* Zn5HgSSe5 (space group R3): Stillinger-Weber (force field) modulus of rigidity (Hill average) 29.12 GPa, Young's modulus (Voigt–Reuss–Hill average) 77.09 GPa, C11 112.4 GPa, C12 54.00 GPa, C13 50.70 GPa, C33 120.9 GPa